r²SCAN run on Sr3Lu4O9 (R3, rhombohedral) finished: DOS effective mass m_d* of the conduction band = 0.43 m_0, conduction band effective density of states N_c at 300 K = 7.1e+18 per cm³, energy difference between the first and second conduction bands = 1.38 eV, hole effective mass m_h* = 2.9 m_0, valence band DOS mass = 4.2 m_0, N_V (300 K) = 2.1e+20 per cm³
r²SCAN+rVV10 run on C16H17NO2 (P-1, triclinic) finished: DOS effective mass m_d* of the conduction band = 7.1 m_0, conduction band effective density of states N_c at 300 K = 4.7e+20 per cm³, energy difference between the first and second conduction bands = 0.20 eV, hole effective mass m_h* = 35 m_0, valence band DOS mass = 13 m_0, N_V (300 K) = 1.1e+21 per cm³